r2SCAN, harmonic predicts that ScRu2Sb (Fm-3m) (element: Sb) has a ratio of upper to lower edge energy of the lowest-energy phonon gap with the r2SCAN meta-GGA (taken as 1 if gapless) of 1.23, a zero-point energy (r2SCAN) of 35.8 meV atom⁻¹, a harmonic vibrational entropy at 298 K from r2SCAN of 116.0 J/(mol K), a lattice specific heat at 298 K in the harmonic approximation (r2SCAN) of 92.4 J/(mol K), a mean vibration frequency of antimony atoms with the r²SCAN meta-GGA of 161 cm-1 and a single-axis r.m.s. atomic displacement √⟨u²⟩ of Sb at T = 298 K (r2SCAN meta-GGA) of 0.056 angstrom.
DFT-PBEsol gives ordered In0.75Al0.25As (P-4m2) a lowest optical phonon frequency at Γ (imaginary shown as negative) of 47.63 cm-1, an average linear CTE at 300 K of 4.845 10⁻⁶/K, a Grüneisen parameter at 300 K of 0.597, a C_p at 300 K of 46.94 J/(mol K) and a S at 298.15 K of 72.52 J/(mol K).
DFT-PBEsol predicts that omega-Ti (pressurized to 3 GPa) has a S at 298.15 K of 29.39 J/(mol K). In the lab, Ti (P63/mmc) at ambient pressure shows a standard entropy of 30.6 J/(mol K) (298 K).
PET-OMAD-S (machine-learned potential) predicts that Li2AuSn (F-43m) (pressurized to 4 GPa) has a lowest optical phonon frequency at Γ (imaginary shown as negative) of 133.2 cm-1, an average linear CTE at 300 K of 16.38 10⁻⁶/K, a Grüneisen parameter at 300 K of 1.704, a C_p at 300 K of 91.60 J/(mol K) and a S at 298.15 K of 127.20 J/(mol K).